PBEsol run on Mn3FeAl6 (space group Amm2) finished: enthalpy of mixing ΔH_mix from the I4/mmm end members Fe2Al3 and Mn2Al3 = 6.688 meV atom⁻¹, Poisson's ratio (Voigt–Reuss–Hill average) = 0.290, polycrystalline longitudinal elastic wave velocity vl = 7.056 km/s, polycrystalline transverse sound velocity = 3.837 km/s, ΘD (elastic) = 547.8 K
r2SCAN run on La3Al2Si4 (space group C2/m) finished: mean Bader atomic volume of lanthanum = 23.1 Å3, mean Bader atomic volume of aluminum = 10.9 Å3, mean Bader atomic volume of silicon = 27.4 Å3
r2SCAN+U+rVV10 run on RbCuCrCl6 (space group C2) finished: hole effective mass at 2° from the a axis = 20 mₑ
LDA run on IrCuZnGa (space group I-4m2) finished: DOS within ~0.2 eV of EF = 0.317 states/eV per atom, Fermi-surface average of vF = 7.151 10⁵ m/s
r2SCAN+rVV10 run on C6H5AgN2O2S (space group P21/c) finished: electron mass parallel to the c-axis = 4.9 mₑ, electron effective mass along the b axis = 37 mₑ
AM05 run on (110) Cd2OS surface (space group Cmc2_1), 10.5 Å film (remark: doubtful: the cells may differ in a second way, such as a distortion that only some of them made, so their differences needn't come from the stated change) finished: surface ionisation energy = 5.48 eV
r2SCAN+rVV10 run on Ca3Rh2Bi4 (space group C2/m) finished: σ_abs/V for a small spherical nanoparticle in water at λ = 400–700 nm = 17 μm²/μm³, σ_abs/V for a small spherical nanoparticle in water at λ = 700–1350 nm = 5.9 μm²/μm³
r2SCAN run on Co3Ni2Pt (space group C2) finished: magnitude of the spin polarization at the Fermi level = 63 %, min(E_non-FM) − EFM = 31 meV per magnetic atom
r2SCAN run on Si→In substitution at the TiSi(111)/Si(001) junction interface, 1.12×10¹⁴ per cm² (remark: a nearly equal site gives another shift; the reference site may not be converged; an idealized interface; this method failed its lab check) finished: impurity energy at the interface relative to the Si interior = -1.16 eV, segregation energy from bulk TiSi = -1.92 eV, impurity energy in bulk TiSi relative to bulk silicon = 0.76 eV
r2SCAN run on TiVCP (space group P-3m1) finished: λ at the reflectance dip = 430 nm, reflectance R(λ_dip) = 42 %
HSEsol run on Ca5Ir3O12 (space group P-62m) finished: DOS within ~0.4 eV of EF = 0.275 states/eV per atom
r2SCAN run on HoCd2 (space group P6/mmm) finished: superconducting gap variation across the Fermi surface (r2SCAN, SOC-corrected where applicable) = 81 %, clean-limit London penetration depth (r2SCAN, with any spin-orbit correction) = 46 nm, r2SCAN superconducting coherence length in the clean limit, including any spin-orbit correction = 382 nm, r2SCAN λ⟨ω²⟩ with spin-orbit correction where applied = 46 meV², logarithmic moment ω_log of the Eliashberg spectral function at the r2SCAN level, after any spin-orbit correction = 7.0 meV